| Crystal | Space group | Functional | Remark | Result |
|---|---|---|---|---|
| orthorhombic AgLiNa₂Se₂ | No. 72 | r2SCAN shifted to the HSE06 gap | - | theoretical E_onset − Eg 0.13 eV; photon energy at which the direct absorption coefficient reaches 10 μm⁻¹ 3.19 eV; direct absorption coefficient at 589 nm 1.4 per μm; theoretical maximum power conversion efficiency of a 0.5 μm thick solar cell from direct absorption 21.6 % |
| BiInS3 | P21/m | r2SCAN shifted to the HSE06 gap + spin-orbit coupling | - | theoretical E_onset − Eg 0.16 eV; photon energy at which the direct absorption coefficient reaches 10 μm⁻¹ 2.11 eV; direct absorption coefficient at 589 nm 9.8 per μm; theoretical maximum power conversion efficiency of a 0.5 μm thick solar cell from direct absorption 25.9 % |
| orthorhombic CuAgBaS₂ | No. 67 | r2SCAN shifted to the HSE06 gap | - | theoretical E_onset − Eg 0.52 eV; photon energy at which the direct absorption coefficient reaches 10 μm⁻¹ 3.11 eV; direct absorption coefficient at 589 nm 0.00 per μm; theoretical maximum power conversion efficiency of a 0.5 μm thick solar cell from direct absorption 9.4 % |
| trigonal PuNiLaO₆ | No. 163 | r2SCAN+U shifted to the HSE06 gap | - | theoretical E_onset − Eg 0.07 eV; photon energy at which the direct absorption coefficient reaches 10 μm⁻¹ 2.90 eV; direct absorption coefficient at 589 nm 0.00 per μm; theoretical maximum power conversion efficiency of a 0.5 μm thick solar cell from direct absorption 7.4 % |
| monoclinic C₁₈H₁₂Br₂ | No. 14 | r2SCAN+rVV10 shifted to the HSE06 gap | - | theoretical E_onset − Eg 0.12 eV; photon energy at which the direct absorption coefficient reaches 10 μm⁻¹ 2.60 eV; direct absorption coefficient at 589 nm 0.00 per μm; theoretical maximum power conversion efficiency of a 0.5 μm thick solar cell from direct absorption 15.8 % |
| orthorhombic Pr₄O₃I₄ | No. 25 | r2SCAN+rVV10 shifted to the HSE06 gap | 4f levels left out | theoretical E_onset − Eg 0.41 eV; photon energy at which the direct absorption coefficient reaches 10 μm⁻¹ 1.80 eV; direct absorption coefficient at 589 nm 13 per μm; theoretical maximum power conversion efficiency of a 0.5 μm thick solar cell from direct absorption 20.4 % |
| monoclinic Bi₆Sr₄Se₁₃ | No. 11 | r2SCAN+rVV10 shifted to the HSE06 gap | - | theoretical E_onset − Eg 0.04 eV; photon energy at which the direct absorption coefficient reaches 10 μm⁻¹ 1.95 eV; direct absorption coefficient at 589 nm 14 per μm; theoretical maximum power conversion efficiency of a 0.5 μm thick solar cell from direct absorption 25.5 % |
| orthorhombic Sn₂MgTe₃ | No. 70 | r2SCAN+rVV10 shifted to the HSE06 gap | - | theoretical E_onset − Eg 0.38 eV; photon energy at which the direct absorption coefficient reaches 10 μm⁻¹ 1.38 eV; direct absorption coefficient at 589 nm 78 per μm; theoretical maximum power conversion efficiency of a 0.5 μm thick solar cell from direct absorption 17.6 % |
| orthorhombic Nb₂Fe₂BaO₉ | No. 42 | r2SCAN+U shifted to the HSE06 gap | - | theoretical E_onset − Eg 0.51 eV; photon energy at which the direct absorption coefficient reaches 10 μm⁻¹ 3.83 eV; direct absorption coefficient at 589 nm 0.00 per μm; theoretical maximum power conversion efficiency of a 0.5 μm thick solar cell from direct absorption 3.0 % |
| monoclinic AuLaTe₂ | No. 6 | r2SCAN+rVV10 shifted to the HSE06 gap | - | theoretical E_onset − Eg 0.41 eV; photon energy at which the direct absorption coefficient reaches 10 μm⁻¹ 1.80 eV; direct absorption coefficient at 589 nm 24 per μm; theoretical maximum power conversion efficiency of a 0.5 μm thick solar cell from direct absorption 11.0 % |
| trigonal RhAgS₂ | No. 156 | r2SCAN shifted to the HSE06 gap | - | theoretical E_onset − Eg 0.28 eV; photon energy at which the direct absorption coefficient reaches 10 μm⁻¹ 1.93 eV; direct absorption coefficient at 589 nm 25 per μm; theoretical maximum power conversion efficiency of a 0.5 μm thick solar cell from direct absorption 21.4 % |
| monoclinic RhCsH₄ | No. 15 | r2SCAN shifted to the HSE06 gap | - | theoretical E_onset − Eg 0.00 eV; photon energy at which the direct absorption coefficient reaches 10 μm⁻¹ 2.46 eV; direct absorption coefficient at 589 nm 0.00 per μm; theoretical maximum power conversion efficiency of a 0.5 μm thick solar cell from direct absorption 15.8 % |
| orthorhombic GdCo₂CmO₆ | No. 26 | r2SCAN+U shifted to the HSE06 gap | - | theoretical E_onset − Eg 0.28 eV; photon energy at which the direct absorption coefficient reaches 10 μm⁻¹ 3.36 eV; direct absorption coefficient at 589 nm 0.00 per μm; theoretical maximum power conversion efficiency of a 0.5 μm thick solar cell from direct absorption 6.3 % |
| CaSiCl | R-3m | r2SCAN+rVV10 shifted to the HSE06 gap | - | theoretical E_onset − Eg 1.32 eV; photon energy at which the direct absorption coefficient reaches 10 μm⁻¹ 1.97 eV; direct absorption coefficient at 589 nm 12 per μm; theoretical maximum power conversion efficiency of a 0.5 μm thick solar cell from direct absorption 3.6 % |
| V9Sb7O32 | P-1 | r2SCAN+U shifted to the HSE06 gap | - | theoretical E_onset − Eg 0.12 eV; photon energy at which the direct absorption coefficient reaches 10 μm⁻¹ 1.78 eV; theoretical maximum power conversion efficiency of a 0.5 μm thick solar cell from direct absorption 27.3 % |
| triclinic CuAg₂NaCl₆ | No. 1 | r2SCAN shifted to the HSE06 gap | - | theoretical E_onset − Eg 0.15 eV; photon energy at which the direct absorption coefficient reaches 10 μm⁻¹ 1.14 eV; direct absorption coefficient at 589 nm 17 per μm; theoretical maximum power conversion efficiency of a 0.5 μm thick solar cell from direct absorption 27.1 % |
| monoclinic Ta₂Ac₅O₁₂ | No. 12 | r2SCAN shifted to the HSE06 gap | - | theoretical E_onset − Eg 0.03 eV; photon energy at which the direct absorption coefficient reaches 10 μm⁻¹ 1.76 eV; direct absorption coefficient at 589 nm 0.037 per μm; theoretical maximum power conversion efficiency of a 0.5 μm thick solar cell from direct absorption 11.4 % |
| triclinic CuPH₂Se₄ | No. 1 | r2SCAN shifted to the HSE06 gap | - | theoretical E_onset − Eg 0.17 eV; photon energy at which the direct absorption coefficient reaches 10 μm⁻¹ 2.55 eV; direct absorption coefficient at 589 nm 0.00 per μm; theoretical maximum power conversion efficiency of a 0.5 μm thick solar cell from direct absorption 14.1 % |
| orthorhombic ordered Hg₀.₅Zn₀.₅Te | No. 26 | r2SCAN+rVV10 shifted to the HSE06 gap | - | theoretical E_onset − Eg 0.12 eV; photon energy at which the direct absorption coefficient reaches 10 μm⁻¹ 2.38 eV; direct absorption coefficient at 589 nm 6.7 per μm; theoretical maximum power conversion efficiency of a 0.5 μm thick solar cell from direct absorption 28.1 % |
| BaAg2SnTeSe3 | P1 | r2SCAN+rVV10 shifted to the HSE06 gap | - | theoretical E_onset − Eg 0.88 eV; photon energy at which the direct absorption coefficient reaches 10 μm⁻¹ 2.46 eV; direct absorption coefficient at 589 nm 3.1 per μm; theoretical maximum power conversion efficiency of a 0.5 μm thick solar cell from direct absorption 15.2 % |
| tetragonal NbTaScO₆ | No. 102 | r2SCAN shifted to the HSE06 gap | - | theoretical E_onset − Eg 0.11 eV; photon energy at which the direct absorption coefficient reaches 10 μm⁻¹ 2.36 eV; direct absorption coefficient at 589 nm 3.3 per μm; theoretical maximum power conversion efficiency of a 0.5 μm thick solar cell from direct absorption 25.7 % |
| monoclinic Dy₂CeTl₃S₆ | No. 12 | r2SCAN+rVV10 shifted to the HSE06 gap | 4f levels left out | theoretical E_onset − Eg 0.56 eV; photon energy at which the direct absorption coefficient reaches 10 μm⁻¹ 4.75 eV; direct absorption coefficient at 589 nm 0.00 per μm; theoretical maximum power conversion efficiency of a 0.5 μm thick solar cell from direct absorption 5.1 % |
| LiAgAt2 | P3m1 | r2SCAN+rVV10 shifted to the HSE06 gap | - | theoretical E_onset − Eg 0.03 eV; photon energy at which the direct absorption coefficient reaches 10 μm⁻¹ 3.46 eV; direct absorption coefficient at 589 nm 0.00 per μm; theoretical maximum power conversion efficiency of a 0.5 μm thick solar cell from direct absorption 15.5 % |
| tetragonal NaCsSb | No. 139 | r2SCAN+rVV10 shifted to the HSE06 gap | - | theoretical E_onset − Eg 0.38 eV; photon energy at which the direct absorption coefficient reaches 10 μm⁻¹ 2.30 eV; direct absorption coefficient at 589 nm 7.9 per μm; theoretical maximum power conversion efficiency of a 0.5 μm thick solar cell from direct absorption 10.4 % |
| orthorhombic Ru₂Ca₂O₇ | No. 46 | r2SCAN shifted to the HSE06 gap | - | theoretical E_onset − Eg 0.20 eV; photon energy at which the direct absorption coefficient reaches 10 μm⁻¹ 2.27 eV; direct absorption coefficient at 589 nm 3.0 per μm; theoretical maximum power conversion efficiency of a 0.5 μm thick solar cell from direct absorption 21.7 % |
| hexagonal Cd₃AcP₃ | No. 194 | r2SCAN+rVV10 shifted to the HSE06 gap | - | theoretical E_onset − Eg 0.54 eV; photon energy at which the direct absorption coefficient reaches 10 μm⁻¹ 2.38 eV; direct absorption coefficient at 589 nm 4.9 per μm; theoretical maximum power conversion efficiency of a 0.5 μm thick solar cell from direct absorption 19.5 % |
| orthorhombic AgPS | No. 62 | r2SCAN shifted to the HSE06 gap | - | theoretical E_onset − Eg 0.27 eV; photon energy at which the direct absorption coefficient reaches 10 μm⁻¹ 2.60 eV; direct absorption coefficient at 589 nm 2.8 per μm; theoretical maximum power conversion efficiency of a 0.5 μm thick solar cell from direct absorption 22.1 % |